* Mg4CdTe5 (P3m1): r²SCAN with spin–orbit coupling a-axis electrical conductivity per relaxation time σ/τ of the undoped material at 900 K 2.3e-05 ×10¹⁸ per Ω m s
* YSc3S6 (P2_1/m): r²SCAN with spin–orbit coupling (remark: The undoped crystal's own electrons and holes change the coefficient by 10 μV/K or more up to 10¹⁸ per cm³ at 900 K, and the second set's often at heavier doping and lower temperature too. Those values hang on the gap, and on giving electrons and holes the same relaxation time. r2SCAN usually makes a gap too narrow. HSE06 gives these bands a gap of 1.55 eV) undoped electrical conductivity over relaxation time at 600 K 0.00023 ×10¹⁸ per Ω m s, undoped electrical conductivity over relaxation time at 900 K 0.011 ×10¹⁸ per Ω m s
* Ag2HgSiSe2S2 (Fmm2): r²SCAN with spin–orbit coupling (remark: The undoped crystal's own electrons and holes change the coefficient by 10 μV/K or more up to 10¹⁸ per cm³ at 600 K and up to 10¹⁹ at 900 K, and the second set's often at heavier doping and lower temperature too. Those values, of which some even have their sign reversed, hang on the gap, and on giving electrons and holes the same relaxation time. r2SCAN usually makes a gap too narrow. HSE06 gives these bands a gap of 1.08 eV) undoped electrical conductivity over relaxation time at 300 K 0.00029 ×10¹⁸ per Ω m s, undoped electrical conductivity over relaxation time at 600 K 0.061 ×10¹⁸ per Ω m s, undoped electrical conductivity over relaxation time at 900 K 0.45 ×10¹⁸ per Ω m s
* AgBiIn4S8 (R3m): r²SCAN with spin–orbit coupling (remark: The undoped crystal's own electrons and holes change the coefficient by 10 μV/K or more up to 10¹⁸ per cm³ at 300 K, up to 10¹⁹ at 600 K and up to 10²⁰ at 900 K, and the second set's often at heavier doping and lower temperature too. Those values, of which some even have their sign reversed, hang on the gap, and on giving electrons and holes the same relaxation time. r2SCAN usually makes a gap too narrow. HSE06 gives these bands a gap of 0.66 eV) undoped electrical conductivity over relaxation time at 300 K 0.0069 ×10¹⁸ per Ω m s, undoped electrical conductivity over relaxation time at 600 K 0.39 ×10¹⁸ per Ω m s, undoped electrical conductivity over relaxation time at 900 K 1.7 ×10¹⁸ per Ω m s
* hexagonal GST-147: HSE06 with spin–orbit coupling undoped electrical conductivity over relaxation time at 300 K 0.073 ×10¹⁸ per Ω m s, undoped electrical conductivity over relaxation time at 600 K 0.57 ×10¹⁸ per Ω m s
* AgIn3P2Te2 (P-4m2): r²SCAN with spin–orbit coupling (remark: The undoped crystal's own electrons and holes change the coefficient by 10 μV/K or more up to 10¹⁹ per cm³ at 600 K and up to 10²⁰ at 900 K, and the second set's often at heavier doping and lower temperature too. Those values, of which some even have their sign reversed, hang on the gap, and on giving electrons and holes the same relaxation time. r2SCAN usually makes a gap too narrow. HSE06 gives these bands a gap of 0.60 eV) a-axis electrical conductivity per relaxation time σ/τ of the undoped material at 300 K 0.0081 ×10¹⁸ per Ω m s, a-axis electrical conductivity per relaxation time σ/τ of the undoped material at 600 K 0.30 ×10¹⁸ per Ω m s, a-axis electrical conductivity per relaxation time σ/τ of the undoped material at 900 K 1.2 ×10¹⁸ per Ω m s, c-axis electrical conductivity per relaxation time σ/τ of the undoped material at 300 K 0.0053 ×10¹⁸ per Ω m s, c-axis electrical conductivity per relaxation time σ/τ of the undoped material at 600 K 0.21 ×10¹⁸ per Ω m s, c-axis electrical conductivity per relaxation time σ/τ of the undoped material at 900 K 0.87 ×10¹⁸ per Ω m s
* CdZn3Te4 (P-43m): r²SCAN with spin–orbit coupling undoped electrical conductivity over relaxation time at 900 K 0.0011 ×10¹⁸ per Ω m s
* LaCoC2 (Cc): r²SCAN with spin–orbit coupling (remark: The undoped crystal's own electrons and holes change the coefficient by 10 μV/K or more up to 10²⁰ per cm³ at 300 K, up to 10²¹ at 600 K and up to 10²¹ at 900 K, and the second set's often at heavier doping and lower temperature too. Those values, of which some even have their sign reversed, hang on the gap, and on giving electrons and holes the same relaxation time. r2SCAN usually makes a gap too narrow. HSE06 gives these bands a gap of 0.31 eV) undoped conductivity-to-relaxation-time ratio in the third most conductive principal direction at 300 K 1.7 ×10¹⁸ per Ω m s, undoped conductivity-to-relaxation-time ratio in the third most conductive principal direction at 600 K 4.2 ×10¹⁸ per Ω m s, undoped conductivity-to-relaxation-time ratio in the third most conductive principal direction at 900 K 6.6 ×10¹⁸ per Ω m s
* CoGeS (P2_1/c): r²SCAN with spin–orbit coupling (remark: The undoped crystal's own electrons and holes change the coefficient by 10 μV/K or more up to 10¹⁸ per cm³ at 300 K, up to 10²⁰ at 600 K and up to 10²⁰ at 900 K, and the second set's often at heavier doping and lower temperature too. Those values hang on the gap, and on giving electrons and holes the same relaxation time. r2SCAN usually makes a gap too narrow. HSE06 gives these bands a gap of 0.39 eV) undoped electrical conductivity over relaxation time at 300 K 0.088 ×10¹⁸ per Ω m s, undoped electrical conductivity over relaxation time at 600 K 1.9 ×10¹⁸ per Ω m s, undoped electrical conductivity over relaxation time at 900 K 6.3 ×10¹⁸ per Ω m s
* Ag2HgSiTeSe3 (Cm): r²SCAN with spin–orbit coupling (remark: The undoped crystal's own electrons and holes change the coefficient by 10 μV/K or more up to 10¹⁹ per cm³ at 600 K and up to 10²⁰ at 900 K, and the second set's often at heavier doping and lower temperature too. Those values, of which some even have their sign reversed, hang on the gap, and on giving electrons and holes the same relaxation time. r2SCAN usually makes a gap too narrow. HSE06 gives these bands a gap of 0.81 eV) undoped electrical conductivity over relaxation time at 300 K 0.0039 ×10¹⁸ per Ω m s, undoped electrical conductivity over relaxation time at 600 K 0.23 ×10¹⁸ per Ω m s, undoped electrical conductivity over relaxation time at 900 K 1.1 ×10¹⁸ per Ω m s
* PbCdO3 (Pnma): r²SCAN with spin–orbit coupling (remark: The undoped crystal's own electrons and holes change the coefficient by 10 μV/K or more up to 10¹⁹ per cm³ at 300 K, up to 10²⁰ at 600 K and up to 10²¹ at 900 K, and the second set's often at heavier doping and lower temperature too. Those values, of which some even have their sign reversed, hang on the gap, and on giving electrons and holes the same relaxation time. r2SCAN usually makes a gap too narrow) a-axis electrical conductivity per relaxation time σ/τ of the undoped material at 300 K 0.12 ×10¹⁸ per Ω m s, a-axis electrical conductivity per relaxation time σ/τ of the undoped material at 600 K 1.6 ×10¹⁸ per Ω m s, a-axis electrical conductivity per relaxation time σ/τ of the undoped material at 900 K 4.2 ×10¹⁸ per Ω m s, undoped electrical conductivity over relaxation time along the b axis at 600 K 2.2 ×10¹⁸ per Ω m s, undoped electrical conductivity over relaxation time along the b axis at 900 K 5.5 ×10¹⁸ per Ω m s
* CuCd2GaS4 (Cm): r²SCAN with spin–orbit coupling (remark: The undoped crystal's own electrons and holes change the coefficient by 10 μV/K or more up to 10¹⁸ per cm³ at 300 K, up to 10¹⁹ at 600 K and up to 10²⁰ at 900 K, and the second set's often at heavier doping and lower temperature too. Those values, of which some even have their sign reversed, hang on the gap, and on giving electrons and holes the same relaxation time. r2SCAN usually makes a gap too narrow. HSE06 gives these bands a gap of 1.13 eV) ratio of electrical conductivity to relaxation time along the highest-conductivity axis at 300 K without doping 0.017 ×10¹⁸ per Ω m s, ratio of electrical conductivity to relaxation time along the highest-conductivity axis at 600 K without doping 0.57 ×10¹⁸ per Ω m s, ratio of electrical conductivity to relaxation time along the highest-conductivity axis at 900 K without doping 2.2 ×10¹⁸ per Ω m s, second-largest principal value of intrinsic σ/τ at 300 K 0.010 ×10¹⁸ per Ω m s, second-largest principal value of intrinsic σ/τ at 600 K 0.36 ×10¹⁸ per Ω m s, second-largest principal value of intrinsic σ/τ at 900 K 1.4 ×10¹⁸ per Ω m s